Computed values

r²SCAN+U and HSE06 gives NiV2O6·4H2O (No. 15) a wavenumber ν̃ of the most intense IR line of 3441 cm⁻¹, an integrated molar absorption coefficient of the strongest IR band of 3679 km/mol, a sum of infrared (IR) band intensities of 20098 km/mol and a maximum polar-mode LO frequency ωLO of 3646 cm⁻¹.